Simulation summary

crystal & space group & theory & result \\
\hline
Fe2MnSn3 & Cmmm & r²SCAN & m(Mn) 3.24 μ_B; m(Fe) 2.53 μ_B \\
C6CrCsMnN6 & F-43m & r²SCAN & m(Mn) 4.20 μ_B; m(Cr) -2.21 μ_B; m(C) 0.03 μ_B \\
Co7Fe2Hf3 & R-3m & r²SCAN & m(Fe) 2.72 μ_B \\
Pt4U3 & R-3 & r²SCAN & m(U) 2.22 μ_B \\
CuO16W4Zn3 & P2 & r2SCAN+U & m(Cu) 0.76 μ_B \\
B2Co3U & P6/mmm & r²SCAN & m(U) 1.69 μ_B; m(Co) -0.12 μ_B \\
C12H32CuLi2O18 & P1 & r2SCAN+rVV10 & m(Cu) 0.65 μ_B \\
K3NpO2F5 & I41/a & r2SCAN+U & m(Np) 0.80 μ_B; m(O) -0.04 μ_B \\